First-principles data

AgGaGeSe4 [I-4, #82] / PBEsol / lowest optical phonon at the zone centre (negative if imaginary): 51.10 cm⁻¹
Nb3Co2Cu [P4/mmm] / BEEF-vdW / density of states within about 0.2 eV of the Fermi level: 1.059 states/eV per atom
La2Zn2InGa [P3m1] / r2SCAN / interband onset: 0.36 eV / sunlight absorbed by an opaque piece: 42 % / daylight through a 10 nm film: 21 % / width of hyperbolic range: 0.00 eV / mean interband ε2 from 800 to 2500 nm: 35
Nb3Mo2Fe [Cmmm, #65] / r2SCAN / states at the Fermi level per eV per atom of its element (Nb 4d): 0.46 / states at the Fermi level per eV per atom of its element (Mo 4d): 0.52 / states at the Fermi level per eV per atom of its element (Fe 3d): 0.66